Compound, Symmetry, System, Method, Remark, Result, measured
TlLaSiSe4, "P21, No. 4", -, r2SCAN+rVV10, -, energy separation between the two highest valence bands 0.02 eV, -
Cd2ZnTe3, "Cc, No. 9", "indium at the cadmium position (In_Cd), 4a site (0.0, 0.25, 0.5), most favorable growth conditions for the defect", r2SCAN+rVV10 with HSE06 band edges, further charges may be stable, defect formation energy of the +1 charge state for EF at the valence band edge -0.75 eV; defect formation energy of the -1 charge state for EF at the valence band edge 2.81 eV, -
RbSb2(100) slab, "C2/m, No. 12", "top layer Rb, then Sb, from the bulk band edges", HSE06, -, E_vac − E_VBM 2.8 eV, -
GeSb2Se5, "P21/m, No. 11", -, r2SCAN+rVV10, -, cell volume per atom 27 Å³/atom, -
In3P2, "R-3m, No. 166", -, r2SCAN+rVV10, -, theoretical density 6.10 g cm⁻³; formation energy ΔEcp relative to the most competing phases 124 meV per atom; crystal binding energy relative to isolated atoms 3.16 eV per atom; DOS at the Fermi level 0.20 per eV per atom, -
Fr3Cu2AgSb2, "C2/m, No. 12", -, DD-r2SCANH, -, calculated band gap 2.1 eV, -
Ge on (110) Si with Sn substitution for either Ge or Si at the interface, -, 1.59×10¹⁴ cm⁻², HSE06, -, relative energy when substituting for Si in the bulk-like region of Si (main interface site = 0) 0.00 eV; energy change on moving the impurity from the main interface site to a substitutional site in the third atomic layer of Si 0.00 eV; energy change on moving the impurity from the main interface site to a substitutional site in the second atomic layer of Ge 0.02 eV; relative energy when substituting for Ge in the bulk-like region of Ge (main interface site = 0) 0.03 eV, -
InAsTe3, "R3m, No. 160", -, r2SCAN+rVV10, -, heat of formation -0.2 eV per atom, -
Zn3Se2S, "Cc, No. 9", "sulfur-on-selenium antisite defect (S_Se), 4a site (0.38, 0.25, 0.63), most favorable growth conditions for the defect", r2SCAN with HSE06 band edges, -, defect formation energy at mid-gap 0.06 eV, -
Be15RuO16, Cm, -, r²SCAN, -, incompressibility 213 GPa, -
Ti2ZnN, "R-3m, No. 166", -, PBEsol, -, calculated band gap 0.0 eV, -
CaNiZn4, "Pmma, No. 51", -, r²SCAN, "metallic, and in good metals electrons carry most of the heat", ratio of bulk to shear moduli (K/G) 2.58; speed of sound (longitudinal) 4.16 km s⁻¹; speed of sound (transverse waves) 2.10 km s⁻¹; average elastic wave velocity vm 2.36 km s⁻¹; Debye temperature TD 275 K; amorphous limit of the lattice thermal conductivity 0.71 W m⁻¹ K⁻¹, -
SrTi2O5, "C2, No. 5", conduction electrons, r2SCAN with spin–orbit coupling, -, absolute Seebeck coefficient S(T = 900 K) at doping level N = 1e+18 cm⁻³ -663 μV K⁻¹; absolute Seebeck coefficient S(T = 900 K) at doping level N = 1e+19 cm⁻³ -465 μV K⁻¹; absolute Seebeck coefficient S(T = 900 K) at doping level N = 1e+20 cm⁻³ -271 μV K⁻¹; absolute Seebeck coefficient S(T = 900 K) at doping level N = 1e+21 cm⁻³ -105 μV K⁻¹, -
Bi4SnS7, "P-3m1, No. 164", holes, HSE06 with spin–orbit coupling, -, absolute Seebeck coefficient S(T = 600 K) at doping level N = 1e+18 cm⁻³ -109 μV K⁻¹; absolute Seebeck coefficient S(T = 600 K) at doping level N = 1e+19 cm⁻³ 484 μV K⁻¹; absolute Seebeck coefficient S(T = 600 K) at doping level N = 1e+20 cm⁻³ 342 μV K⁻¹; absolute Seebeck coefficient S(T = 600 K) at doping level N = 1e+21 cm⁻³ 141 μV K⁻¹, -
CaTiTeO6, P312, O vacancy, DD-RSH-CAM, further charges may be stable, trap level Et − Ev (2+/0) 3.46 eV; trap depth Ec − Et (2+/0) 2.55 eV, -
HfCrSi, P-62m, -, r²SCAN, -, calculated SOC-corrected band gap 0.00 eV, -
La2Si2O7, P1, self-trapped hole, r²SCAN, -, self-trapping energy EST 1.00 eV; level position above the VBM 2.34 eV; lattice distortion energy 1.34 eV, -
In2Se5S, "P1, No. 1", -, rVV10, -, incompressibility 24 GPa, -
C12H9BrO, "Cc, No. 9", -, r2SCAN+rVV10 shifted to the HSE06 gap, -, photon energy hν at the 1 per micron onset of direct absorption 4.47 eV; calculated onset energy in excess of the band gap Eg 0.11 eV; photon energy hν at the 10 per micron onset of direct absorption 4.61 eV; coefficient of direct absorption for 589 nm light 0.00 per μm; ideal solar cell efficiency for a 0.5 μm thick absorber with direct absorption only 0.0 %, -
Co, "Pm-3n, No. 223", -, PBEsol, -, calculated band gap 0.0 eV, "Co (P63/mmc): band gap = 0 eV (a metal, no gap)"
BeZnS2, -, "slab model of the (010) surface, ~12 Å thick ({10-10} of the parent hexagonal lattice), outermost S replaced by Se", MS-PBEl, -, electron affinity χ 2.6 eV, -
TaAgAu, "P4/nmm, No. 129", -, r²SCAN, -, reflectivity for light of wavelength 450 nm 58 %; reflectivity for light of wavelength 550 nm 60 %; reflectivity for light of wavelength 633 nm 62 %; reflectivity for light of wavelength 650 nm 63 %, -
Ca2Cu4GaSn3, "P-4m2, No. 115", -, r²SCAN, -, Ga quadrupolar coupling magnitude 17.9 MHz; highest pure quadrupole resonance frequency of gallium 8.95 MHz, -
Yb3Ni7B2, P63/mmc, -, r²SCAN, -, Yb spin moment magnitude (with SOC) 0.19 Bohr magnetons, -
elpasolite Cs2NaYBr6, "Fm-3m, No. 225", holes, r2SCAN with spin–orbit coupling, -, absolute Seebeck coefficient S(T = 900 K) at doping level N = 1e+18 cm⁻³ 789 μV K⁻¹; absolute Seebeck coefficient S(T = 900 K) at doping level N = 1e+19 cm⁻³ 590 μV K⁻¹; absolute Seebeck coefficient S(T = 900 K) at doping level N = 1e+20 cm⁻³ 392 μV K⁻¹; absolute Seebeck coefficient S(T = 900 K) at doping level N = 1e+21 cm⁻³ 197 μV K⁻¹, -
Sr3Al4, "Cmcm, No. 63", -, r²SCAN, -, reflectivity for light of wavelength 450 nm 52 %; reflectivity for light of wavelength 550 nm 56 %; reflectivity for light of wavelength 633 nm 60 %; reflectivity for light of wavelength 650 nm 61 %, -
IrO3, "R-3c, No. 167", -, r²SCAN, -, visible light transmission (VLT) through a 10 nm film 42 %; width of the hyperbolic region 0.00 eV; avg. Im ε_inter for λ from 800 to 2500 nm 36, -
Rb2AgCrS4, "Fddd, No. 70", -, r2SCAN+rVV10, -, distance to the convex hull 70 meV per atom; crystal binding energy relative to isolated atoms 3.51 eV per atom; theoretical density 3.50 g cm⁻³, -
AuCuGa2O4, "P-6m2, No. 187", -, PBEsol, -, lowest optical phonon frequency at Γ (imaginary shown as negative) 50.22 cm⁻¹, -
CsI2, C2/m, -, r2SCAN+rVV10, -, heat of formation -1.2 eV per atom, -
NbRhGe, "Pnma, No. 62", -, r2SCAN+rVV10, -, theoretical density 9.74 g cm⁻³; formation energy ΔEcp relative to the most competing phases -111 meV per atom; crystal binding energy relative to isolated atoms 6.24 eV per atom; DOS at the Fermi level 0.19 per eV per atom, -
YCo2Si2, "I4/mmm, No. 139", -, PBEsol, -, cell volume per atom 14 Å³/atom, -